NbSe2Sn (P-6m2) by HSE06 => unit cell volume 93.24 Å³, number of atoms in the cell 4
Hf3MoN4 (Imm2) by r2SCAN => unit cell volume 177.7 Å³, number of formula units Z 2
HfSTe (P3m1) by PBE+D3(BJ) => unit cell volume (Z = 1) 75.35 Å³
PtZr (P63/mmc) by r2SCAN => unit cell volume 82.52 Å³, number of atoms in the cell 4
N2TiW (R-3m) by LDA => unit cell volume (hexagonal axes) 113.6 Å³, number of atoms in the cell 12
Br2C7Ta6Ti3 (P3m1) by r2SCAN => unit cell volume 236.7 Å³, number of atoms in the cell 18
AlAs2BIn2Sb2 (Amm2) by PBEsol => unit cell volume (Z = 2) 409.1 Å³
ordered ZnSnAs1.5Sb0.5 (C2) by HISS => unit cell volume 423.1 Å³, number of atoms in the cell 16, volume per atom 26.44 Å³
AsGaIn3Sb3 (R3m) by r²SCAN+D4 => unit cell volume (hexagonal axes) 757.7 Å³, number of formula units Z 3
Cd2LaY (Fm-3m) by PBEsol => unit cell volume 433.9 Å³, number of formula units Z 4, volume per atom 27.12 Å³
Ga5MgPt4 (Cm) by r2SCAN => unit cell volume 330.6 Å³, number of formula units Z 2
HfS3SnTe (P3m1) by r²SCAN+D3(BJ) => unit cell volume (Z = 1) 150.4 Å³
MoTi (Pmmn) by PET-OMat-S (machine-learned potential) => unit cell volume 129.9 Å³, number of atoms in the cell 8
KLaO3Pd (C2/m) by r2SCAN => unit cell volume 384.7 Å³, number of atoms in the cell 24, volume per atom 16.03 Å³
Be4MgSe4Te (I-4) by HSEsol => unit cell volume 387.2 Å³, number of atoms in the cell 20
Bi6TeO12 (R-3) by r2SCAN => unit cell volume (hexagonal axes) 892.1 Å³, number of atoms in the cell 57